Computed values

(112̄0) BaZn₃ScGaO₇ surface (space group P6₃mc, no. 186), outermost layer a half layer of Zn₂O₄, subsurface BaZnScGaO₃, from the bulk band edges
functional: HSE06
surface electron affinity: 2.8 eV